Calculated properties

With r2SCAN meta-GGA, we obtain for RbNbO3 (rubidium niobate) (No. 87) a D_calc of 4.03 g/cm3, a decomposition energy ΔE_d (compound minus competing phases) of 93 meV per atom and a cohesive energy of 5.78 eV per atom.